First-principles data

With PBEsol+U+V (U and V by linear response), we obtain for Mn2FeO6 (P1) (element: Fe) a largest magnetic moment on any atom calculated with PBEsol+U+V of 3.82 μ_B.

Calculations on the cesium cobalt oxide Cs₂CoO₃ (C2/m) (element: Co) with PBEsol+U+V (U and V by linear response) yield a largest magnetic moment on any atom calculated with PBEsol+U+V of 2.77 μ_B.

With r2SCAN+U, we obtain for MnV2O7 (C2) (element: H) a gravimetric capacity when filled with H of 99 mAh/g and a maximum strain on full H insertion of 9.4 %.

With DFT (PBEsol), we obtain for Mg₂PI (P3m1) (remark: doubtful) an ε∞ (isotropic average) of 5.741 and a direction-averaged n(0) of 2.396.